DFT results

When boron nitride (0001) (P63/mmc) on monolayer tungsten diselenide is calculated with r2SCAN+rVV10 (remark: this method missed its lab check), the ion-clamped dielectric constant of the film perpendicular to its plane is 2.74. We ran r2SCAN+rVV10 on lanthanum oxybromide (001) (P4/nmm) on nickel disilicide (110) (Fm-3m) (remark: this method missed its lab check) and found that its ion-clamped dielectric constant of the film perpendicular to its plane is 4.27.